DFT results

r²SCAN+rVV10 predicts that amorphous Si82Al18 oxide (remark: a learned potential made the glass; this method failed its lab check; its conductivities tend to be low) has a Allen-Feldman thermal conductivity (600 K) of 1.14 W/(m K). r²SCAN+rVV10 predicts that 41.7La2O3·33.3HfO2·13.3Y2O3·11.7Ta2O5 glass (remark: a learned potential made the glass; this method failed its lab check; its conductivities tend to be low) has a Allen-Feldman thermal conductivity (100 K) of 0.414 W/(m K), a Allen-Feldman thermal conductivity (150 K) of 0.547 W/(m K), a Allen-Feldman thermal conductivity (200 K) of 0.640 W/(m K), a Allen-Feldman thermal conductivity (250 K) of 0.703 W/(m K), a Allen-Feldman thermal conductivity (400 K) of 0.798 W/(m K) and a Allen-Feldman thermal conductivity (500 K) of 0.826 W/(m K). r²SCAN+rVV10 gives 33.1Lu2O3·62.1ZrO2·4.8Ta2O5 glass (remark: a learned potential made the glass; this method failed its lab check; its conductivities tend to be low) a Allen-Feldman thermal conductivity (100 K) of 0.390 W/(m K), a Allen-Feldman thermal conductivity (150 K) of 0.538 W/(m K), a Allen-Feldman thermal conductivity (200 K) of 0.648 W/(m K), a Allen-Feldman thermal conductivity (250 K) of 0.726 W/(m K), a Allen-Feldman thermal conductivity (400 K) of 0.847 W/(m K) and a Allen-Feldman thermal conductivity (500 K) of 0.883 W/(m K). r²SCAN+rVV10 gives 60Ta2O5·24TiO2·16BaO glass (remark: a learned potential made the glass; this method failed its lab check; its conductivities tend to be low) a Allen-Feldman thermal conductivity (100 K) of 0.349 W/(m K), a Allen-Feldman thermal conductivity (150 K) of 0.471 W/(m K), a Allen-Feldman thermal conductivity (200 K) of 0.559 W/(m K), a Allen-Feldman thermal conductivity (250 K) of 0.623 W/(m K), a Allen-Feldman thermal conductivity (400 K) of 0.732 W/(m K) and a Allen-Feldman thermal conductivity (500 K) of 0.768 W/(m K). r²SCAN+rVV10 predicts that (SiO2)0.823(TiO2)0.135(Al2O3)0.042 glass (remark: a learned potential made the glass; this method failed its lab check; its conductivities tend to be low) has a Allen-Feldman thermal conductivity (100 K) of 0.468 W/(m K), a Allen-Feldman thermal conductivity (150 K) of 0.643 W/(m K), a Allen-Feldman thermal conductivity (200 K) of 0.763 W/(m K), a Allen-Feldman thermal conductivity (250 K) of 0.850 W/(m K), a Allen-Feldman thermal conductivity (400 K) of 1.01 W/(m K) and a Allen-Feldman thermal conductivity (500 K) of 1.06 W/(m K). r²SCAN+rVV10 gives Hf0.91Si0.09O1.405N0.396 glass (remark: a learned potential made the glass; this method failed its lab check; its conductivities tend to be low) a Allen-Feldman thermal conductivity (100 K) of 0.386 W/(m K), a Allen-Feldman thermal conductivity (150 K) of 0.524 W/(m K), a Allen-Feldman thermal conductivity (200 K) of 0.632 W/(m K), a Allen-Feldman thermal conductivity (250 K) of 0.712 W/(m K), a Allen-Feldman thermal conductivity (400 K) of 0.845 W/(m K) and a Allen-Feldman thermal conductivity (500 K) of 0.887 W/(m K). r²SCAN+rVV10 gives B60N40 glass (at.%, density 2.316 g/cm³) (remark: a learned potential made the glass; this method failed its lab check; its conductivities tend to be low) a Allen-Feldman thermal conductivity (600 K) of 2.20 W/(m K). r²SCAN+rVV10 predicts that amorphous Zr64Al17Sr14La5 oxynitride with 38% N (remark: a learned potential made the glass; this method failed its lab check; its conductivities tend to be low) has a Allen-Feldman thermal conductivity (100 K) of 0.419 W/(m K), a Allen-Feldman thermal conductivity (150 K) of 0.580 W/(m K), a Allen-Feldman thermal conductivity (200 K) of 0.696 W/(m K), a Allen-Feldman thermal conductivity (250 K) of 0.778 W/(m K), a Allen-Feldman thermal conductivity (400 K) of 0.912 W/(m K) and a Allen-Feldman thermal conductivity (500 K) of 0.953 W/(m K). r²SCAN+rVV10 gives 74.2SiO2·15.7P2O5·10.1Al2O3 glass (remark: a learned potential made the glass; this method failed its lab check; its conductivities tend to be low) a Allen-Feldman thermal conductivity (600 K) of 1.01 W/(m K). r²SCAN+rVV10 gives Ge27Sb38S35 glass (remark: a learned potential made the glass; this method failed its lab check; its conductivities tend to be low) a Allen-Feldman thermal conductivity (100 K) of 0.147 W/(m K), a Allen-Feldman thermal conductivity (150 K) of 0.158 W/(m K), a Allen-Feldman thermal conductivity (200 K) of 0.163 W/(m K), a Allen-Feldman thermal conductivity (250 K) of 0.165 W/(m K), a Allen-Feldman thermal conductivity (400 K) of 0.168 W/(m K) and a Allen-Feldman thermal conductivity (500 K) of 0.169 W/(m K). r²SCAN+rVV10 predicts that 37Ta2O5·49.3TiO2·13.7SiO2 glass (remark: a learned potential made the glass; this method failed its lab check; its conductivities tend to be low) has a Allen-Feldman thermal conductivity (600 K) of 0.938 W/(m K). r²SCAN+rVV10 gives amorphous C74H26 at 2.023 g/cm³ (remark: a learned potential made the glass; this method failed its lab check; its conductivities tend to be low) a Allen-Feldman thermal conductivity (600 K) of 1.90 W/(m K). r²SCAN+rVV10 predicts that Hf0.5Y0.39Si0.11O1.475N0.22 glass (remark: a learned potential made the glass; this method failed its lab check; its conductivities tend to be low) has a Allen-Feldman thermal conductivity (100 K) of 0.403 W/(m K), a Allen-Feldman thermal conductivity (150 K) of 0.549 W/(m K), a Allen-Feldman thermal conductivity (200 K) of 0.655 W/(m K), a Allen-Feldman thermal conductivity (250 K) of 0.731 W/(m K), a Allen-Feldman thermal conductivity (400 K) of 0.850 W/(m K) and a Allen-Feldman thermal conductivity (500 K) of 0.886 W/(m K). r²SCAN+rVV10 gives Si45N55 glass (at.%, density 3.016 g/cm³) (remark: a learned potential made the glass; this method failed its lab check; its conductivities tend to be low) a Allen-Feldman thermal conductivity (100 K) of 0.518 W/(m K), a Allen-Feldman thermal conductivity (150 K) of 0.851 W/(m K), a Allen-Feldman thermal conductivity (200 K) of 1.11 W/(m K), a Allen-Feldman thermal conductivity (250 K) of 1.30 W/(m K), a Allen-Feldman thermal conductivity (400 K) of 1.63 W/(m K) and a Allen-Feldman thermal conductivity (500 K) of 1.74 W/(m K). r²SCAN+rVV10 predicts that Ge15Te45Se40 glass (remark: a learned potential made the glass; this method failed its lab check; its conductivities tend to be low) has a Allen-Feldman thermal conductivity (100 K) of 0.120 W/(m K), a Allen-Feldman thermal conductivity (150 K) of 0.124 W/(m K), a Allen-Feldman thermal conductivity (200 K) of 0.126 W/(m K), a Allen-Feldman thermal conductivity (250 K) of 0.127 W/(m K), a Allen-Feldman thermal conductivity (400 K) of 0.128 W/(m K) and a Allen-Feldman thermal conductivity (500 K) of 0.128 W/(m K). r²SCAN+rVV10 gives 71.8HfO2·14.7La2O3·13.5Al2O3 glass (remark: a learned potential made the glass; this method failed its lab check; its conductivities tend to be low) a Allen-Feldman thermal conductivity (100 K) of 0.386 W/(m K), a Allen-Feldman thermal conductivity (150 K) of 0.535 W/(m K), a Allen-Feldman thermal conductivity (200 K) of 0.649 W/(m K), a Allen-Feldman thermal conductivity (250 K) of 0.731 W/(m K), a Allen-Feldman thermal conductivity (400 K) of 0.864 W/(m K) and a Allen-Feldman thermal conductivity (500 K) of 0.906 W/(m K).